DFT results

When vanadium aluminium carbide MAX phase is calculated with DFT (r2SCAN), the electron phonon coupling lambda is 0.35, the three lowest branches share of lambda is 18 %, the superconducting temperature is 0.20 K, the superconducting temperature anisotropic is 0.21 K, the superconducting temperature by McMillan's formula is 0.23 K and the superconducting temperature by Allen and Dynes formula is 0.24 K.
When Cu4Ge4Sc3 in Immm, no. 71 is calculated with DFT (r2SCAN), the electron phonon coupling lambda is 0.17, the three lowest branches share of lambda is 21 %, the superconducting temperature is 0.00 K, the superconducting temperature anisotropic is 0.00 K, the Sommerfeld coefficient with phonon enhancement is 5.9 mJ/(K² mol of formula units) and the states of both spins at Fermi level is 0.19 per eV per atom.
We ran DFT (r2SCAN) on chromium diphosphide in C2/m, no. 12 and found that its electron phonon coupling lambda is 0.21, its three lowest branches share of lambda is 36 %, its superconducting temperature is 0.00 K, its superconducting temperature anisotropic is 0.00 K, its Sommerfeld coefficient with phonon enhancement is 1.7 mJ/(K² mol of formula units) and its states of both spins at Fermi level is 0.20 per eV per atom.
We ran DFT-PBEsol on AlCo3 in Fm-3m, no. 225 and found that its electron phonon coupling lambda (carriers by spin, minority) is 0.43 and its transport electron phonon coupling (carriers by spin, minority) is 0.49.
We ran DFT (r2SCAN) on In4Sb3Se in I-42m and found that its electron phonon coupling lambda is 0.45, its three lowest branches share of lambda is 41 %, its superconducting temperature is 0.24 K, its superconducting temperature anisotropic is 0.26 K, its superconducting temperature by McMillan's formula is 0.30 K and its superconducting temperature by Allen and Dynes formula is 0.30 K.
We ran DFT (r2SCAN) on GeRhZr in Pnma, no. 62 and found that its electron phonon coupling lambda is 0.62, its three lowest branches share of lambda is 17 %, its superconducting temperature is 3.0 K, its superconducting temperature anisotropic is 3.1 K, its superconducting temperature by McMillan's formula is 3.2 K and its superconducting temperature by Allen and Dynes formula is 3.3 K.
We ran PBEsol + spin-orbit coupling on P2Sc3Te in P6_3/mmc, no. 194 and found that its electron phonon coupling lambda is 0.13, its three lowest branches share of lambda is 5 %, its superconducting temperature is 0.00 K, its superconducting temperature anisotropic is 0.00 K, its Sommerfeld coefficient with phonon enhancement is 4.3 mJ/(K² mol of formula units) and its states of both spins at Fermi level is 0.27 per eV per atom.
When Al15Er4Y in R-3m, no. 166 is calculated with DFT (r2SCAN), the electron phonon coupling lambda is 0.27, the three lowest branches share of lambda is 10 %, the superconducting temperature without 4f moments is 0.00 K, the superconducting temperature anisotropic without 4f moments is 0.00 K, the Sommerfeld coefficient with phonon enhancement is 16 mJ/(K² mol of formula units) and the states of both spins at Fermi level is 0.26 per eV per atom.
When Ba2Nb5O9 in P4/mmm, no. 123 is calculated with DFT (r2SCAN), the electron phonon coupling lambda is 0.21, the three lowest branches share of lambda is 3 %, the superconducting temperature is 0.00 K, the superconducting temperature anisotropic is 1.7 K, the Sommerfeld coefficient with phonon enhancement is 6.6 mJ/(K² mol of formula units) and the states of both spins at Fermi level is 0.15 per eV per atom.